At the r²SCAN level, TaNb₂Co₉ (R-3m) shows a stiffness matrix element C11 of 364 GPa, a stiffness matrix element C12 of 228 GPa, a stiffness matrix element C13 of 139 GPa, a stiffness matrix element C33 of 448 GPa, a stiffness matrix element C44 of 75.5 GPa and a stiffness matrix element C14 of -46.9 GPa.

According to r²SCAN, CaCu₂Ga₂ (I4/mmm) has a V/N of 17.6 Å^3/atom.

According to r2SCAN+rVV10, La₃P₂Se (Immm) has a La 5d PDOS per atom integrated over occupied states of 2.0, a La 4f PDOS per atom integrated over occupied states of 0.2, a band center ε_4f − EF of occupied La states of -2.32 eV, a P 3p PDOS per atom integrated over occupied states of 3.8, a band center ε_3p − EF of occupied P states of -2.47 eV and a Se 4p PDOS per atom integrated over occupied states of 4.5.

At the HSE06 + spin-orbit coupling level, In0.5625Ga0.4375As0.1875Sb0.8125/GaSb on GaSb(001) shows a conduction band offset (GaSb relative to In₀.₅₆₂₅Ga₀.₄₃₇₅As₀.₁₈₇₅Sb₀.₈₁₂₅) of 0.335 eV, a valence band offset (In₀.₅₆₂₅Ga₀.₄₃₇₅As₀.₁₈₇₅Sb₀.₈₁₂₅ relative to GaSb) of 0.041 eV, a calculated energy gap of In₀.₅₆₂₅Ga₀.₄₃₇₅As₀.₁₈₇₅Sb₀.₈₁₂₅ of 0.213 eV and a calculated energy gap of GaSb of 0.589 eV.

According to r²SCAN, Sr6PdAg2 (P21/c) has an unscreened plasma frequency of 1.82 eV, an RMS Fermi velocity of 2.75 ×10⁵ m/s, a ρ0λ product of 44.2 ×10⁻¹⁶ Ω m², a lowest plasma frequency ωp of 1.75 eV, a maximum plasma frequency of 1.88 eV and a figure of merit ρλ along the optimal transport axis of 42.2 ×10⁻¹⁶ Ω m².

According to HSE, NaPtAtO₆ (P312) has a calculated bandgap energy of 1.85 eV.

According to r²SCAN, KNa₃WO₅ (C2/m) has an rms atomic displacement of potassium per Cartesian direction at 298 K of 0.125 Å, an rms atomic displacement of sodium per Cartesian direction at 298 K of 0.116 Å, an rms atomic displacement of tungsten per Cartesian direction at 298 K of 0.079 Å and an rms atomic displacement of oxygen per Cartesian direction at 298 K of 0.105 Å.

At the HSE level, Y_Sr in Sr₄Cu₂O₇ (P2₁/c) (crystallographic site 4e, x/a = 0.29, y/b = 0.22, z/c = 0.21) (remark: further charges may be stable) shows a (+/0) charge transition level above the VBM of 1.49 eV and a donor ionization energy (+/0) of 0.68 eV.

According to r2SCAN+rVV10 shifted to the HSE06 gap, CsI (Fm-3m) has a n∞ of 1.70, an optical dielectric constant of 2.88, a refractive index n (λ = 589 nm) of 1.73, an Abbe coefficient of 27, an absorption threshold for vertical transitions at α = 1 μm⁻¹ of 5.00 eV and a calculated excess of the optical onset over the energy gap of 0.01 eV. Experiment gives CsI (CsCl type, Pm-3m) an electronic permittivity of 3.03. Experiment gives CsI (Pm-3m) a refractive index of 1.74 (mid-IR optics).

According to sX-LDA, Sc₂O₂S (P-3m1) (-1.5% (0001) biaxial strain) has a calculated bandgap energy of 2.85 eV.

At the r²SCAN level, Ag₂GeF₆ (P2₁/c) shows a position of the strongest infrared absorption band of 574 cm^-1, an intensity of the strongest IR band of 233 km/mol, an IR intensity summed over all modes of 1679 km/mol and a highest longitudinal-optic (LO) polar mode frequency of 628 cm^-1.

At the r²SCAN level, Y₂RhCu (P2₁/m) shows a free-carrier plasma energy without interband screening of 3.89 eV, a lowest bare plasma energy over all polarisations of 3.05 eV, an energy of the lowest plasmon mode of 12.52 eV, a plasmonic quality factor −ε1/ε2 at 633 nm of 0.00, a solar absorptance αs (opaque) of 42 % and a daylight transmittance of a 10 nm film of 27 %.